According to HISS, orthorhombic InGeGaTe3 [Fmm2] has a unit-cell volume of 667.8 Å³, a number of formula units Z of 4 and a volume per atom of 27.82 Å³.